{"compound": "AlSrSiH", "space_group": "P3m1", "method": "DFT-r2SCAN", "volume of the unit cell (Z = 1) [Å³]": 76.40, "volume per atom [Å³]": 19.10}
{"compound": "V₃Ni₂SbO₈", "space_group": "C2", "method": "PBE+U", "volume of the unit cell [Å³]": 335.2, "number of formula units Z": 2}
{"compound": "TaLiO₃", "space_group": "P6₃22", "method": "DFT-PBE", "volume of the unit cell (10 atoms) [Å³]": 100.6, "volume per atom [Å³]": 10.06}
{"compound": "NpInNaBr₆", "space_group": "P3̄1c", "method": "r2SCAN+rVV10", "volume of the unit cell [Å³]": 628.0, "number of formula units Z": 2}
{"compound": "Ca3MgIr3", "space_group": "Cmcm", "method": "DFT-r2SCAN", "volume of the unit cell (28 atoms) [Å³]": 622.2}
{"compound": "BiSbSe₂Te", "space_group": "Cm", "method": "vdW-DF3-opt1", "volume of the unit cell [Å³]": 585.0, "number of formula units Z": 4}
{"compound": "PBrF₄", "space_group": "Cmcm", "method": "r2SCAN+D4", "volume of the unit cell (24 atoms) [Å³]": 438.0}
{"compound": "Cd2GeO4", "space_group": "I-42d", "method": "DFT-r2SCAN", "volume of the unit cell (28 atoms) [Å³]": 406.0}
{"compound": "BaSi₂", "space_group": "Pbcm", "method": "LAK", "volume of the unit cell [Å³]": 778.1, "number of atoms in the cell": 24}
{"compound": "Ga4PAs3", "space_group": "Pmm2", "method": "DFT-r2SCAN", "volume of the unit cell [Å³]": 176.7, "number of formula units Z": 1}
{"compound": "SnBi₂O₅", "space_group": "Cmc2₁", "method": "MACE-MPA-0 (machine-learned potential)", "volume of the unit cell [Å³]": 530.1, "number of formula units Z": 4}
{"compound": "MoBaO₃", "space_group": "P6₃/mmc", "method": "DFT-r2SCAN", "volume of the unit cell (20 atoms) [Å³]": 278.0}